{"compound": "Ir3Rh2Fe3", "space_group": "Pmmm", "method": "r2SCAN with spin–orbit coupling", "m_orb(Rh) for M ∥ a [Bohr magnetons]": 0.002}